Simulation summary

trigonal Ta₂W in P3̄m1 by r2SCAN meta-GGA -> heat of formation -0.06 eV atom⁻¹
rhombohedral Y₂Ir₃Ga in R3̄m by r2SCAN meta-GGA -> heat of formation -0.90 eV atom⁻¹
tetragonal Ba₂MgAu₄Sn₃ in P4̄m2 by r2SCAN meta-GGA -> heat of formation -0.67 eV atom⁻¹
orthorhombic TmVO₃ by r²SCAN+U -> heat of formation -3.34 eV atom⁻¹